NaCuIn2Se4 (I-4) by r²SCAN+rVV10 -> Cu quadrupolar coupling constant C$_{Q}$ (absolute value) 9.95 MHz, maximum copper nuclear quadrupole resonance (NQR) frequency 4.98 MHz, V$_{zz}$(Se) -24.6 ×10²¹ V/m², quadrupole asymmetry parameter for selenium 0.45
hexagonal monocalcium aluminate by r2SCAN (remark: signs depend on the cell's orientation) -> nonlinear optical coefficient d$_{33}$ 0.37 pm/V, nonlinear optical coefficient d$_{31}$ 0.00 pm/V
orthorhombic CuInSe$_{2}$TeZr (No. 63) by r²SCAN+rVV10 -> per-atom electron population of the occupied Cu(3d) states 9.7, E$_{F}$-referenced center of mass of the occupied Cu 3d partial DOS -3.17 eV, per-atom electron population of the occupied In(5s) states 1.8, E$_{F}$-referenced center of mass of the occupied In 5s partial DOS -3.93 eV, per-atom electron population of the occupied In(5p) states 1.1, per-atom electron population of the occupied Zr(4d) states 2.8
monoclinic Ba$_{3}$Fe$_{2}$O$_{21}$Ta$_{6}$ (No. 15) by HSE06 -> computed energy gap 3.72 eV